Simulation summary

When θ-CuGa₂ (space group P4/mmm) is calculated with r²SCAN, the volume of the unit cell (Z = 1) is 45.54 Å³. We ran WC on SrTiPt (space group P4/nmm) and found that its volume of the unit cell (Z = 2) is 144.5 Å³. When Al (space group P6̄2m) is calculated with GGA-PBEsol, the volume of the unit cell (9 atoms) is 149.1 Å³ and the volume per atom is 16.57 Å³. When Be2ZnSSe2 (space group Cmc21) is calculated with mBEEF, the volume of the unit cell (24 atoms) is 429.1 Å³. We ran GGA-PBE on BaZnPF (space group P4/nmm) and found that its volume of the unit cell is 167.1 Å³ and its number of atoms in the cell is 8. When poitevinite (CuSO₄·H₂O) is calculated with r2SCAN+rVV10, the volume of the unit cell (18 atoms) is 172.4 Å³. When CoPt₂Cu (space group C2/m) is calculated with MACE-MPA-0 (machine-learned potential), the volume of the unit cell is 111.2 Å³ and the number of atoms in the cell is 8. When rocksalt RbF (space group Fm3̄m) is calculated with r2SCAN+U+rVV10, the volume of the unit cell is 174.5 Å³ and the number of atoms in the cell is 8. When SrCaZn₂Sn₂ (space group P3m1) is calculated with GGA-PBEsol, the volume of the unit cell (6 atoms) is 146.1 Å³. We ran GGA-PBEsol on Ca₂PdAl₃ (space group R3̄m) and found that its volume of the unit cell (hexagonal axes) is 355.0 Å³, its number of formula units Z is 3 and its volume per atom is 19.72 Å³. We ran r²SCAN on MgSc₂SnO₆ (space group P3̄m1) and found that its volume of the unit cell is 123.2 Å³ and its number of formula units Z is 1. We ran r2SCAN+rVV10 on CsLi₁₇VSb₅S₂₄ (space group P1) and found that its volume of the unit cell is 1081 Å³ and its number of formula units Z is 1.